Computed values

## Ti4CrMoCo2 [Pmma], 2 + 2 superlattice
PBEsol results
mean interatomic distance between molybdenum and its 8 nearest neighbouring atoms: 2.631 Å